Calculated properties

r2SCAN gives Sr5Ru2N6 (space group No. 15) a net moment of 0.00 μB/atom. r2SCAN gives AgHgPS4 (space group No. 7) a distance to the next valence band of 0.29 eV. r2SCAN predicts that La6PtIn2 (space group P-62m) has a net spin moment (with spin-orbit coupling) of 0.70 μB per formula unit. r2SCAN predicts that BaSc2As2O (space group No. 123) has a volume of 22.1 Å³/atom. r2SCAN+SOC gives C16H20MnN2O18 (space group P-1) a magnetic anisotropy constant of 0.0038 MJ/m³, a magnetic anisotropy energy of 0.012 meV per magnetic atom and a spin magnetisation of 0.11 T. r2SCAN+rVV10 gives Ca2NCl (space group No. 166) an energy of formation of -1.90 eV/atom. r2SCAN predicts that Au12Zn3In (space group P4/mmm) has an electrons per atom (filled shells, In 5p) of 2.5 and a band centre from the Fermi level (filled shells, In 5p) of -4.28 eV. the Bethe-Salpeter equation for an X-ray absorption spectrum (on r2SCAN's bands) gives Rb2Zn2O3 (space group No. 14) (remark: at one of O's 2 sites) a cross-section at the first peak of the O K edge by the Bethe-Salpeter equation of 1.76 Mb.